Simulation summary

Calculations on Ce8ThC9 in #139 with DFT (r2SCAN) yield a magnetic moment of 0.00 μB/formula unit.

Calculations on Ba2TaMo3P4 in P42/mcm with DFT-PBE yield a net magnetic moment of 0.00 μB/formula unit.

Calculations on CaLuMnGe2 in #63 with DFT (r2SCAN) yield a magnetic moment per formula unit of 0.00 μB.

Calculations on Li2BC5 in #63 with DFT (r2SCAN) yield a total magnetic moment of 0.00 μB per formula unit.